Computed values

monoclinic B2 Gd1 Na3 O6 (P2<sub>1</sub>/c, no. 14) by DFT-r2SCAN => B a-axis RMS displacement at 298 K 0.089 Å, rms displacement of B along the b axis at 298 K 0.088 Å, u<sub>rms</sub> of B along c at 298 K 0.084 Å, O a-axis RMS displacement at 298 K 0.117 Å, rms displacement of O along the b axis at 298 K 0.105 Å, u<sub>rms</sub> of O along c at 298 K 0.106 Å
CsI2Br (Pnma) by r2SCAN+rVV10 => Br a-axis RMS displacement at 298 K 0.180 Å, rms displacement of Br along the b axis at 298 K 0.204 Å, u<sub>rms</sub> of Br along c at 298 K 0.190 Å